Calculated properties

* Cs2HgSn3Se8 (P212121): vdW-DF3-opt2 unit cell volume 1846 Å³, number of formula units Z 4
* Ag3Al4 (No. 38): DFT (PBEsol) unit cell volume 233.1 Å³, number of atoms in the cell 14
* TaVSi3C5 (No. 156): PET-OMat-S (machine-learned potential) unit cell volume 114.6 Å³, number of atoms in the cell 10, volume per atom 11.46 Å³
* cadmium sulphide (CdS) (No. 194): DFT-LDA unit cell volume (Z = 2) 79.14 Å³
* Sc2FeAl4Ge2 (No. 139): PET-OMat-S (machine-learned potential) unit cell volume 310.5 Å³, number of atoms in the cell 18
* In2GaN3 (No. 8): PET-OMat-S (machine-learned potential) unit cell volume (Z = 4) 349.2 Å³
* Ca3Au9Sn2 (No. 12): DFT (PBEsol) (remark: doubtful: it relaxed to a cell whose proportions differ from the given one's by over 8%) unit cell volume 594.1 Å³, number of atoms in the cell 28, volume per atom 21.22 Å³
* CsAgC2 (No. 131): PBEsol+D3(BJ) (remark: doubtful: it relaxed to a cell whose proportions differ from the given one's by over 8%) unit cell volume 218.0 Å³, number of atoms in the cell 8
* LiHfNO (No. 59): r2SCAN meta-GGA unit cell volume (Z = 2) 84.62 Å³
* zinc telluride (ZnTe) (No. 186): DFT-LDA unit cell volume (Z = 6) 332.9 Å³
* Sr2Ca2As2O (No. 139): r²SCAN+rVV10 unit cell volume (14 atoms) 339.5 Å³, volume per atom 24.25 Å³
* Mg4SSe3 (R3m): revTPSS unit cell volume (hexagonal axes) 614.6 Å³, number of atoms in the cell 24, volume per atom 25.61 Å³